r²SCAN predicts that HfMn5Ni (I4mm) has a magnetic moment of 4.65 μB/formula unit.
r²SCAN gives ThSi2 (I41/amd) a magnetic moment per formula unit of 0.00 μB.
r²SCAN+U gives Li2MnSnO4 (P41) a total magnetic moment of 0.00 μB per formula unit.
LDA predicts that tetragonal NiPt (I41/amd) has a magnetic moment per formula unit of 0.98 μB.
r²SCAN+rVV10 gives hexagonal TaMnFe3Ge (P63mc) a total magnetic moment of 8.77 μB per formula unit.
r²SCAN gives triclinic AgIrBr2F4 (P-1) a total magnetic moment of 0.00 μB per formula unit.
WC gives orthorhombic Fe2PtPd (Cmmm) a total spin moment per formula unit of 6.52 μB.
HSE06+D3 predicts that zinc-blende ZnPo has a magnetic moment of 0.00 μB/formula unit.